* Al2 F7 Lu2 S2 (space group I4/mmm, #139): r2SCAN meta-GGA unit cell volume (Z = 2) 385.6 Å³
* Ti4Ir2Cu3 (space group P-3m1): r2SCAN meta-GGA volume of the conventional unit cell 129.9 Å³, number of atoms in the cell 9